Computed values

* Cu7Ag in Fm-3m, #225: r2SCAN meta-GGA bulk resistivity at room temperature 2.2 μΩ·cm
* AgAl6 in P-1, #2: r2SCAN meta-GGA d_NN(Al–Al) 2.79 Å, shortest Ag–Al bond length 2.80 Å
* LaCrGe3 in P63/mmc: r2SCAN meta-GGA average on-site force constant of La 103 N/m, average on-site force constant of Cr 121 N/m, average on-site force constant of Ge 119 N/m
* Sr2Pd4AuBi3 in P-4m2, #115: r²SCAN+rVV10 average QTAIM atomic volume of Sr 20.1 Å^3, average QTAIM atomic volume of Pd 22.8 Å^3, average QTAIM atomic volume of Au 25.3 Å^3, average QTAIM atomic volume of Bi 27.9 Å^3
* MoO(PO4) in P4/n, #85, neutral V(P) center, P-rich: r²SCAN+U+rVV10 defect formation energy (no ionic relaxation) 13.48 eV, Δμ_tot -5 μ_B
* CaAgF6 in P-1, #2: r2SCAN meta-GGA electron effective mass 8.20 m0
* rhombohedral Ca3SiO5 in R3m, self-trapped electron: r2SCAN meta-GGA (remark: The perfect crystal gains by a distortion that a defect or a carrier set off in another calculation, so it is probably unstable at 0 K, and these numbers are for the undistorted form; no self-trapped carrier was found) self-trapping energy E_ST 0.00 eV
* HoAl3(BO3)4 in R32: r2SCAN meta-GGA n_o 1.778, refractive index for polarisation parallel to the c-axis 1.705
* MnAlSi in P4/nmm, #129: r2SCAN meta-GGA second-order elastic constant C11 216 GPa, second-order elastic constant C12 109 GPa, second-order elastic constant C13 67.0 GPa, second-order elastic constant C33 295 GPa, second-order elastic constant C44 71.1 GPa, second-order elastic constant C66 124 GPa
* CaPbF6 in Fm-3m, Sb on Pb's site, in equilibrium with the phases into which the crystal would decompose: r²SCAN with HSE06 band edges (remark: further charges may be stable) defect formation energy at mid-gap -0.03 eV
* KTlCu2Br2Cl2 in C2: DFT-LDA formation energy -0.98 eV atom⁻¹
* C3N3Cl3 (cyanuric chloride) in C2/c, #15: r²SCAN+rVV10 shifted to the HSE06 gap energy at which direct absorption first reaches 1 per micrometre 5.35 eV, computed onset–gap separation (E_onset − E_gap) 0.13 eV, energy at which direct absorption first reaches 10 per micrometre 5.56 eV, direct contribution to the absorption coefficient at 589 nm 0.00 per μm, ideal solar cell efficiency η (thickness L = 0.5 μm, direct absorption) 0.0 %
* RbUOS2 in P21/m, #11: r²SCAN+rVV10 U spin moment magnitude (with SOC) 0.74 μ_B
* SrMo6S8 in R-3, dilute Cu solute: r2SCAN meta-GGA (remark: it replaces Sr; with a chemical potential of -4.06 eV for the replaced atom) solution energy relative to the elemental solute 1.16 eV
* NiGaGe in R-3m: r2SCAN meta-GGA DOS at E_F 0.32 per eV per atom
* Zr3NiCu2 in Cmmm, #65: r2SCAN meta-GGA abs(C_Q) for Cu 1.45 MHz, highest ν_NQR(Cu) 0.731 MHz
* CsK2TaO4 in I-42m, #121: r2SCAN meta-GGA principal EFG component V_zz at the Cs site -4.98 ×10²¹ V/m², asymmetry parameter of the electric field gradient at Cs 0.00, abs(C_Q) for Cs 0.413 MHz, highest ν_NQR(Cs) 0.089 MHz, principal EFG component V_zz at the K site 4.38 ×10²¹ V/m², asymmetry parameter of the electric field gradient at K 0.00
* HgAsP in P1, #1: r2SCAN meta-GGA second-order elastic constant C45 10.0 GPa, second-order elastic constant C46 -1.3 GPa, second-order elastic constant C56 -1.0 GPa
* Sr4Pd3Si in Pmm2, #25: r2SCAN meta-GGA avg. Bader charge (Sr) 1.31 e, avg. Bader charge (Pd) -1.42 e, avg. Bader charge (Si) -0.98 e
* TlTaOI4 in C2, #5: r²SCAN+rVV10 shifted to the HSE06 gap long-wavelength refractive index 2.70, electronic dielectric constant 7.27, refractive index n (λ = 589 nm) 3.57, long-wavelength birefringence 0.405, birefringence value (Δn) at λ = 589 nm 1.168, energy at which direct absorption first reaches 1 per micrometre 1.65 eV
* Ce3Zr9C8N4 in Pmm2, #25: r2SCAN meta-GGA fraction of the Wulff shape covered by the predominant {hkl} family 59 %, ECS flatness 2.24
* NiGa2 in I4/mmm: r2SCAN meta-GGA bulk resistivity times mean free path along the axis where the product is largest 13.1 ×10⁻¹⁶ Ω m²
* zinc-blende indium arsenide, electrons in the conduction band: r²SCAN with spin–orbit coupling (remark: The undoped crystal's own electrons and holes change the coefficient by 10 μV/K or more up to 10¹⁸ per cm³ at 600 K and up to 10¹⁸ at 900 K, and the second set's often at heavier doping and lower temperature too. Those values hang on the gap, and on giving electrons and holes the same relaxation time. r2SCAN usually makes a gap too narrow. HSE06 gives these bands a gap of 0.32 eV) Seebeck coefficient at 600 K and a carrier concentration of 1e+18 cm⁻³ -90 uV/K, Seebeck coefficient at 600 K and a carrier concentration of 1e+19 cm⁻³ -65 uV/K
* ScPd3 (111) (Pm-3m) grown on TaS2 (0001) (P63/mmc): r²SCAN+rVV10 work of separation per unit area 2.21 J/m^2, shortest nearest-neighbor distance across the interface 2.38 Å, interfacial contact potential -1.66 eV
* C28H22O2S4 in P21/c, #14, at 1 GPa: DD-r²SCANH computed band gap 1.94 eV
* AuPd2AgSn2 in P3m1, #156: PBEsol+DMFT largest screened d-shell local moment in the paramagnetic phase 0.010 μ_B, maximum equal-time d-shell moment 0.654 μ_B, m*/m_band 1.009
* ZrNb2Ga in Cmcm, #63: r2SCAN meta-GGA principal EFG component V_zz at the Zr site 5.73 ×10²¹ V/m², asymmetry parameter of the electric field gradient at Zr 0.19, abs(C_Q) for Zr 24.4 MHz, highest ν_NQR(Zr) 7.26 MHz, principal EFG component V_zz at the Ga site 5.10 ×10²¹ V/m², asymmetry parameter of the electric field gradient at Ga 0.31
* YSnTe3 in C2/m, #12: HSE06 hybrid DFT computed band gap 0.00 eV
* ordered Hg0.75Cd0.25Se in Pmn21, #31: r2SCAN meta-GGA G-modulus 14 GPa, E-modulus 37 GPa
* Be3CdSe2Te2 in Fmm2, #42: MACE-MPA-0 (machine-learned potential) formation energy -0.50 eV atom⁻¹
* RhGeSb in P21/c, #14: r2SCAN meta-GGA Fermi-level DOS projected onto Rh 4d orbitals (per eV per Rh atom) 0.31, Fermi-level DOS projected onto Ge 4s orbitals (per eV per Ge atom) 0.041, Fermi-level DOS projected onto Ge 4p orbitals (per eV per Ge atom) 0.42, Fermi-level DOS projected onto Sb 5s orbitals (per eV per Sb atom) 0.026, Fermi-level DOS projected onto Sb 5p orbitals (per eV per Sb atom) 0.54
* NaV(NH3)O3 in P63, #173: r²SCAN shifted to the HSE06 gap n_⊥c (λ = 589 nm) 1.89, c-axis refractive index at 589 nm 1.61